Computed values

LiRuO4 in Cmcm, no. 63 / DFT (r2SCAN) / site moments (Ru): 0.40 μB
La4MgCo in C2/c, no. 15 / DFT (r2SCAN) / site moments (Co): 0.91 μB
Li2CrV3O8 in C2/c, no. 15 / r2SCAN+U / site moments (Cr): -2.39 μB
Pd6PtAu in C2/m, no. 12 / DFT (r2SCAN) / site moments (Pt): 0.55 μB / site moments (Au): 0.06 μB
EuNp(PO4)2 in P-1, no. 2 / r2SCAN+U / site moments (Eu): 6.29 μB / site moments (Np): 3.20 μB
MgWNi14 in P4/mmm / DFT (r2SCAN) / site moments (W): -0.08 μB
KCeP2S6 in P21/c, no. 14 / DFT (r2SCAN) / site moments (Ce): 1.00 μB
MoP2O7 in P21, no. 4 / r2SCAN+U / site moments (Mo): 1.14 μB
Cu2MnAl Heusler alloy / DFT (r2SCAN) / site moments (Cu): 0.04 μB / site moments (Mn): 3.73 μB / site moments (Al): -0.07 μB; vs measured: ordered moment = 4 μB (Heusler, for Mn)
La2Mg4FePt in Amm2 / DFT (r2SCAN) / site moments (Fe): 2.73 μB
Cu2MnBr6 in C2/c, no. 15 / r2SCAN+U+rVV10 / site moments (Cu): -0.42 μB / site moments (Mn): 4.48 μB
Ti2CrCo in P4/mmm, no. 123 / DFT (r2SCAN) / site moments (Ti): -0.14 μB / site moments (Cr): 1.93 μB / site moments (Co): -1.12 μB
SrEuTe2 in R-3m, no. 166 / r2SCAN+rVV10 / site moments (Eu): 6.91 μB / site moments (Te): -0.04 μB
Y6FeI10 in P-1, no. 2 / r2SCAN+rVV10 / site moments (Fe): -1.05 μB
Ca4ZnCoSi4O14 in P-4 / r2SCAN+U / site moments (Co): 2.50 μB
Y2NbFeSi2 in P-4m2, no. 115 / DFT (r2SCAN) / site moments (Y): -0.06 μB / site moments (Nb): -0.18 μB / site moments (Fe): 2.75 μB